At the r2SCAN meta-GGA level, Nb₂CoAu (P4/mmm, tetragonal) shows a density of states at the Fermi level of 0.77 per eV per atom.

At the r2SCAN meta-GGA level, Sc₃SiC (P4/mbm, tetragonal) shows a density of states at the Fermi level of 0.50 per eV per atom.

According to r2SCAN meta-GGA, MgFeB₄ (Pbam, orthorhombic) has a density of states at the Fermi level of 0.015 per eV per atom.

According to r2SCAN meta-GGA, LaNi₅Ge₂ (Immm, orthorhombic) has a density of states at the Fermi level of 0.62 per eV per atom.

At the r2SCAN meta-GGA level, BaRu₃O₁₂ (R3c, rhombohedral) shows a density of states at the Fermi level of 0.75 per eV per atom.

According to r2SCAN meta-GGA, BaMg₂NiGa (P4/mmm, tetragonal) has a density of states at the Fermi level of 0.28 per eV per atom.

According to r2SCAN meta-GGA, hafnium monosulfide (P6₃/mmc, hexagonal) has a density of states at the Fermi level of 0.33 per eV per atom.

At the r2SCAN meta-GGA level, Nb₁₄SnSb (Cmmm, orthorhombic) shows a density of states at the Fermi level of 0.86 per eV per atom.

At the r2SCAN meta-GGA level, Y₂ScZr₃N₆ (C2/m, monoclinic) shows a density of states at the Fermi level of 0.24 per eV per atom.

According to r2SCAN meta-GGA, Rh2TiGa (Fm-3m) has a density of states at the Fermi level of 0.73 per eV per atom.

According to r2SCAN meta-GGA, Li₃Ce₃MnSe₈ (R3̄m, rhombohedral) has a density of states at the Fermi level of 1.04 per eV per atom.

At the r2SCAN meta-GGA level, Ba7Au4Zn (Cm) shows a density of states at the Fermi level of 0.68 per eV per atom.

At the r²SCAN+rVV10 level, K₃Np₂HfS₆ (C2/m, monoclinic) shows a density of states at the Fermi level of 0.34 per eV per atom.

At the r2SCAN meta-GGA level, Sc₂CrGaC (P4/mmm, tetragonal) shows a density of states at the Fermi level of 0.44 per eV per atom.

At the r²SCAN+rVV10 level, Sr₆Bi₂NS (Fm3̄m, cubic) shows a density of states at the Fermi level of 0.30 per eV per atom.

According to r2SCAN meta-GGA, Pd5AlSb (P4/mmm) has a density of states at the Fermi level of 0.26 per eV per atom.